Simulation summary

DFT (r2SCAN) predicts that the (0001) facet of LaInPO in R-3m, rhombohedral (outermost layer O, subsurface La) has an outer atoms move out from slab middle (O) of -0.09 Å.